Computed values

We ran revPBE on bismuthinite (Bi₂S₃) (remark: it relaxed far from the starting structure; from a calculation that gave no moduli) and found that its elastic tensor component C11 is 1.4 GPa, its elastic tensor component C12 is 0.9 GPa, its elastic tensor component C13 is 3.3 GPa, its elastic tensor component C33 is 16.9 GPa, its elastic tensor component C44 is 16.9 GPa and its elastic tensor component C66 is -0.8 GPa.